Calculated properties

Crystal  Symmetry  System  Method  Remark  Result
Ni3 S2 Se2 Sn1  C2  -  r2SCAN  -  bulk/shear modulus ratio 2.64; longitudinal sound velocity 4.04 km/s; speed of sound (transverse waves) 2.03 km/s; Debye-averaged speed of sound 2.27 km/s; Debye temperature T$_D$ 251 K; minimum phonon thermal conductivity 0.62 W/m·K
As1 S3 Sb1  Pnma  (101)-oriented surface, S termination above S, from the bulk band edges  r2SCAN+rVV10  -  CBM depth below vacuum 4.48 eV
copper gallium telluride CuGa$_2$Te$_4$  -  (101)-oriented film, about 10 Å thick (on the ordered crystal's own axes), with S for the outermost Te  r2SCAN  -  calculated band gap E$_g$ 0.00 eV
TmCr4Al8  I4/mmm  (100) surface, ending in TmAl4 over Al  r2SCAN  -  WF 4.34 eV
chromium tin oxide CrSnO$_4$  P2$_1$/c  at 300 K  r2SCAN+U  -  median MFP of heat-carrying phonons 62 nm; median v$_g$ of heat-carrying phonons 3.8 km/s; thermal-conductivity-weighted median phonon lifetime 14 ps
Y-Sc-Cu compound YSc$_5$Cu$_6$  Immm  -  r2SCAN  -  imaginary part of the interband dielectric function at 3 eV 7.4; imaginary part of the interband dielectric function at 5 eV 8.3
B5 Li1 O10 Sr2  P2$_1$/m  -  r2SCAN  -  formation energy relative to the convex hull 3 meV/atom; E$_{coh}$ 6.43 eV/atom; calculated density 3.42 g/cc
Zr-Ru compound Zr$_5$Ru  Cmmm  on the lattice of Nb5Ru  r2SCAN  -  min. optical phonon freq. at Γ (imag. as negative) 63.09 cm-1
Nb3IrPt2  P4/mmm  (101) surface, 10.9 Å film  r2SCAN  -  E$_{surf}$ 2.79 J/m²
Sr2YbSbBr3  P4/mmm  -  r2SCAN+rVV10  -  Bader volume averaged over Sr sites 19.8 Å3; Bader volume averaged over Yb sites 19.8 Å3; Bader volume averaged over Sb sites 52.3 Å3; Bader volume averaged over Br sites 43.5 Å3
Cd3ZnS2Te2  P3m1  neutral Zn vacancy, 32-atom cell  r2SCAN  doubtful  net spin magnetisation per cell 0.222 Bohr magnetons; maximum local spin moment 0.063 Bohr magnetons
Cd5 S4 Te2 Zn1  P3m1  -  Stillinger-Weber (force field)  -  min. optical phonon freq. at Γ (imag. as negative) 33.99 cm-1
AlP$_{0.125}$As$_{0.875}$/AlP$_{0.4375}$As$_{0.5625}$ heterojunction, pseudomorphic on GaAs(001)  -  -  HSE06 + SOC  -  conduction band offset of AlP0.4375As0.5625 with respect to AlP0.125As0.875 -0.165 eV; valence band offset of AlP0.125As0.875 with respect to AlP0.4375As0.5625 0.105 eV; calculated E$_g$(AlP0.125As0.875) 1.974 eV; calculated E$_g$(AlP0.4375As0.5625) 1.914 eV
Zr2V2C3N  R-3m  -  HSE06  -  DOS within ~0.2 eV of E$_F$ 0.255 states/eV per atom
RhIBr2  C2/m  -  r2SCAN+rVV10  -  electron m* (∥ c) 1.4 mₑ; electron effective mass perpendicular to the bc plane 2.1 mₑ; effective mass of electrons along the crystallographic b axis 2.3 mₑ
hexagonal LiO  P6$_3$/mmc  -1% biaxial strain in the (11-20) plane  r2SCAN  -  min. optical phonon freq. at Γ (imag. as negative) 139.0 cm-1; mean clamped-ion dielectric constant 2.895; zero-frequency electronic refractive index (directional average) 1.701
C1 N2 Nb2 Zr1  P-3m1  (10-10)-oriented surface, 10.9 Å film  HSE06  -  calculated band gap E$_g$ 0.00 eV
cesium copper fluoride CsCuF$_6$  R-3  on the lattice of CsAuF6  PBEsol+DMFT  -  largest paramagnetic-state d-shell local moment at long times 0.000 Bohr magnetons; largest instantaneous d-shell moment m$_{inst}$ 1.105 Bohr magnetons
palladium gallium germanide Pd$_8$GaGe$_2$  C2/m  -  r2SCAN  -  imaginary part of the interband dielectric function at 3 eV 10; imaginary part of the interband dielectric function at 5 eV 6.6
Ba4AgSn3O12  Im-3m  -  r2SCAN  -  partial DOS of Ag 4d states at E$_F$ per eV and Ag atom 0.29; partial DOS of Ba 5d states at E$_F$ per eV and Ba atom 0.001; partial DOS of Sn 5s states at E$_F$ per eV and Sn atom 0.010; partial DOS of Sn 5p states at E$_F$ per eV and Sn atom 0.010; partial DOS of O 2p states at E$_F$ per eV and O atom 0.060
Y2Pt6ZnB (yttrium platinum zinc boride)  R-3m, no. 166  -  r2SCAN  -  partial DOS of Y 4d states at E$_F$ per eV and Y atom 0.38; partial DOS of Pt 5d states at E$_F$ per eV and Pt atom 0.20; partial DOS of Zn 3d states at E$_F$ per eV and Zn atom 0.009; partial DOS of B 2p states at E$_F$ per eV and B atom 0.33
Ag1 P1 Pt1 S2  Cmc2$_1$  -  r2SCAN  signs depend on the cell's orientation  Pockels coefficient r$_{42}$ -4.03 pm/V; Pockels coefficient r$_{23}$ -3.66 pm/V; Pockels coefficient r$_{33}$ 1.01 pm/V; Pockels coefficient r$_{51}$ -0.06 pm/V; Pockels coefficient r$_{13}$ -0.03 pm/V
Fe-Cu compound Fe$_3$Cu  P6$_3$/mmc  -  r2SCAN  -  DOS within ~0.2 eV of E$_F$ 0.904 states/eV per atom; spin polarisation near the Fermi level -68.87 %; maximum local spin moment 2.896 Bohr magnetons
CuHg2GaS4  I-4  -  HSE06 + SOC  -  600 K conductivity-to-relaxation-time ratio (undoped) 0.00044 ×10¹⁸ per Ω m s; 900 K conductivity-to-relaxation-time ratio (undoped) 0.019 ×10¹⁸ per Ω m s